| Formula | Space group | Functional | Remark | Result |
|---|---|---|---|---|
| SrMg2Bi2 | #164 | r2SCAN + SOC | The undoped crystal's own electrons and holes change the coefficient by 10 μV/K or more up to 10¹⁸ per cm³ at 600 K and up to 10¹⁹ at 900 K, and the second set's often at heavier doping and lower temperature too. Those values hang on the gap, and on giving electrons and holes the same relaxation time. r2SCAN usually makes a gap too narrow. HSE06 gives these bands a gap of 0.50 eV | undoped Seebeck coefficient with scattering by density of states (900 K) 185 μV/K |
| InSb3S6 | P21/m | r2SCAN + SOC | The undoped crystal's own electrons and holes change the coefficient by 10 μV/K or more up to 10¹⁸ per cm³ at 900 K, and the second set's often at heavier doping and lower temperature too. Those values hang on the gap, and on giving electrons and holes the same relaxation time. r2SCAN usually makes a gap too narrow. HSE06 gives these bands a gap of 1.73 eV | undoped Seebeck coefficient with scattering by density of states (900 K) -675 μV/K |
| Ag3SbSe2S2 | C2 | HSE06 + SOC | - | undoped Seebeck coefficient with scattering by density of states (600 K) -856 μV/K; undoped Seebeck coefficient with scattering by density of states (900 K) -592 μV/K |
| SrCaMgP2 | #36 | HSE06 + SOC | - | undoped Seebeck coefficient with scattering by density of states (900 K) -689 μV/K |
| BeCdSi2As4 | #82 | HSE06 + SOC | - | undoped Seebeck coefficient with scattering by density of states (900 K) 271 μV/K |
| chalcopyrite CuInSe2 | I-42d | r2SCAN + SOC | The undoped crystal's own electrons and holes change the coefficient by 10 μV/K or more up to 10¹⁹ per cm³ at 300 K, up to 10²⁰ at 600 K and up to 10²⁰ at 900 K, and the second set's often at heavier doping and lower temperature too. Those values, of which some even have their sign reversed, hang on the gap, and on giving electrons and holes the same relaxation time. r2SCAN can close a real gap | undoped Seebeck coefficient with scattering by density of states (300 K) -5 μV/K; undoped Seebeck coefficient with scattering by density of states (600 K) -3 μV/K; undoped Seebeck coefficient with scattering by density of states (900 K) -10 μV/K |
| Zn4InAs3 | R-3m | r2SCAN + SOC | The undoped crystal's own electrons and holes change the coefficient by 10 μV/K or more up to 10²¹ per cm³ at 300 K, up to 10²¹ at 600 K and up to 10²¹ at 900 K, and the second set's often at heavier doping and lower temperature too. Those values, of which some even have their sign reversed, hang on the overlap, and on giving electrons and holes the same relaxation time. r2SCAN can close a real gap. HSE06 gives these bands no gap | undoped Seebeck coefficient with scattering by density of states (300 K) -3 μV/K; undoped Seebeck coefficient with scattering by density of states (600 K) -6 μV/K; undoped Seebeck coefficient with scattering by density of states (900 K) -9 μV/K |
| Zr2SeS3 | #12 | HSE06 + SOC | - | undoped Seebeck coefficient with scattering by density of states (600 K) 105 μV/K; undoped Seebeck coefficient with scattering by density of states (900 K) -78 μV/K |
| NaCuTiS3 | #62 | r2SCAN + SOC | The undoped crystal's own electrons and holes change the coefficient by 10 μV/K or more up to 10¹⁸ per cm³ at 300 K, up to 10²⁰ at 600 K and up to 10²⁰ at 900 K, and the second set's often at heavier doping and lower temperature too. Those values hang on the gap, and on giving electrons and holes the same relaxation time. r2SCAN usually makes a gap too narrow. HSE06 gives these bands a gap of 0.96 eV | undoped Seebeck coefficient with scattering by density of states (300 K) 269 μV/K; undoped Seebeck coefficient with scattering by density of states (600 K) 134 μV/K; undoped Seebeck coefficient with scattering by density of states (900 K) 93 μV/K |
| Sc4Te5S | #12 | r2SCAN + SOC | The undoped crystal's own electrons and holes change the coefficient by 10 μV/K or more up to 10²¹ per cm³ at 300 K, up to 10²¹ at 600 K and up to 10²¹ at 900 K, and the second set's often at heavier doping and lower temperature too. Those values, of which some even have their sign reversed, hang on the overlap, and on giving electrons and holes the same relaxation time. r2SCAN can close a real gap | undoped Seebeck coefficient with scattering by density of states (600 K) -21 μV/K; undoped Seebeck coefficient with scattering by density of states (900 K) -27 μV/K |
| Cu2CdSiTe2S2 | #5 | r2SCAN + SOC | The undoped crystal's own electrons and holes change the coefficient by 10 μV/K or more up to 10¹⁸ per cm³ at 900 K, and the second set's often at heavier doping and lower temperature too. Those values hang on the gap, and on giving electrons and holes the same relaxation time. r2SCAN usually makes a gap too narrow. HSE06 gives these bands a gap of 1.55 eV | undoped Seebeck coefficient with scattering by density of states (600 K) -777 μV/K; undoped Seebeck coefficient with scattering by density of states (900 K) -518 μV/K |
| Ba2SnSbP | #11 | r2SCAN + SOC | The undoped crystal's own electrons and holes change the coefficient by 10 μV/K or more up to 10¹⁹ per cm³ at 300 K, up to 10²⁰ at 600 K and up to 10²⁰ at 900 K, and the second set's often at heavier doping and lower temperature too. Those values, of which some even have their sign reversed, hang on the gap, and on giving electrons and holes the same relaxation time. r2SCAN usually makes a gap too narrow. HSE06 gives these bands a gap of 0.23 eV | undoped Seebeck coefficient with scattering by density of states (300 K) -198 μV/K; undoped Seebeck coefficient with scattering by density of states (600 K) -136 μV/K; undoped Seebeck coefficient with scattering by density of states (900 K) -110 μV/K |
| Y4MgSe7 | Cm | HSE06 + SOC | - | undoped Seebeck coefficient with scattering by density of states (600 K) -54 μV/K; undoped Seebeck coefficient with scattering by density of states (900 K) -146 μV/K |
| Zn2GeSiP4 | #82 | HSE06 + SOC | - | undoped Seebeck coefficient with scattering by density of states (900 K) -233 μV/K |
| spinel MgRh2O4 | Fd-3m | r2SCAN + SOC | The undoped crystal's own electrons and holes change the coefficient by 10 μV/K or more up to 10¹⁸ per cm³ at 900 K, and the second set's often at heavier doping and lower temperature too. Those values hang on the gap, and on giving electrons and holes the same relaxation time. r2SCAN usually makes a gap too narrow. HSE06 gives these bands a gap of 3.12 eV; The holes are so heavy that they may hop rather than move in bands, which the calculation assumes | undoped Seebeck coefficient with scattering by density of states (900 K) -901 μV/K |
| AgAlSiTe4 | I-4 | r2SCAN + SOC | - | undoped Seebeck coefficient with scattering by density of states (600 K) -430 μV/K; undoped Seebeck coefficient with scattering by density of states (900 K) -464 μV/K |